- Mn3Ge [Pm-3m]: PET-OMat-S (machine-learned potential) cell volume (Z = 1) 48.87 Å³
- HfTiO4 (hafnium titanate) [C2/m]: r2SCAN cell volume 304.3 Å³, number of atoms in the cell 24